| formula | symmetry | theory | local orbital moment on V for spin quantisation along the a axis [μ_B] | V orbital moment for magnetization along the b axis [μ_B] |
|---|---|---|---|---|
| BaVSeS2 | Amm2 | r2SCAN + SOC | -0.036 | -0.018 |